monoclinic La₂MnVO₆ (P2₁/c); r²SCAN+U; n(V 3d) per atom summed over filled states 2.9; V 3d-band center vs. VBM (occupied states) -3.78 eV; n(O 2p) per atom summed over filled states 4.9; O 2p-band center vs. VBM (occupied states) -3.91 eV
monoclinic Cs₂Sc₂ZrSe₆ (C2/m); r²SCAN+rVV10; n(Cs 5p) per atom summed over filled states 6.0; Cs 5p-band center vs. VBM (occupied states) -8.67 eV; n(Sc 3d) per atom summed over filled states 1.6; n(Zr 4d) per atom summed over filled states 2.6; n(Se 4p) per atom summed over filled states 4.8; Se 4p-band center vs. VBM (occupied states) -2.10 eV
Er5Ni2Te2 (Cmcm); r2SCAN; n(Te 5p) per atom summed over filled states 4.5; centre of gravity of the occupied Te 5p states with respect to the Fermi energy -4.08 eV
Ti5NiSb2 (I4/mcm); r2SCAN; n(Ti 3d) per atom summed over filled states 3.0; centre of gravity of the occupied Ti 3d states with respect to the Fermi energy -1.54 eV; n(Ni 3d) per atom summed over filled states 8.7; centre of gravity of the occupied Ni 3d states with respect to the Fermi energy -2.52 eV; n(Sb 5s) per atom summed over filled states 1.5; centre of gravity of the occupied Sb 5s states with respect to the Fermi energy -10.50 eV
RbCdNiCl6 (C2); r²SCAN+U+rVV10; n(Cl 3p) per atom summed over filled states 5.6; Cl 3p-band center vs. VBM (occupied states) -1.48 eV
Zn3MnSe4 (P-43m); r2SCAN; n(Zn 3d) per atom summed over filled states 10; Zn 3d-band center vs. VBM (occupied states) -6.72 eV; n(Mn 3d) per atom summed over filled states 5.4; Mn 3d-band center vs. VBM (occupied states) -2.55 eV; n(Se 4p) per atom summed over filled states 5.0; Se 4p-band center vs. VBM (occupied states) -2.52 eV
rhombohedral Sr₃ScSn₆ (R-3c); r2SCAN; n(Sc 3d) per atom summed over filled states 1.8; centre of gravity of the occupied Sc 3d states with respect to the Fermi energy -1.47 eV; n(Sn 5s) per atom summed over filled states 1.5; centre of gravity of the occupied Sn 5s states with respect to the Fermi energy -7.26 eV; n(Sn 5p) per atom summed over filled states 3.1; centre of gravity of the occupied Sn 5p states with respect to the Fermi energy -2.08 eV
Pd7CuP2 (I4/mmm); r2SCAN; n(Pd 4d) per atom summed over filled states 9.2; centre of gravity of the occupied Pd 4d states with respect to the Fermi energy -3.34 eV; n(Cu 3d) per atom summed over filled states 9.8; centre of gravity of the occupied Cu 3d states with respect to the Fermi energy -1.92 eV; n(P 3p) per atom summed over filled states 3.4; centre of gravity of the occupied P 3p states with respect to the Fermi energy -5.62 eV